formula  symmetry  functional  result
Ag2Cu2NpS4  C2/m, monoclinic  r2SCAN  separation of the two highest valence bands in the VBM spin channel 0.26 eV
V(110)/YF3(001) interface  -  r2SCAN+rVV10  separation between the metal and substrate slabs 1.98 Å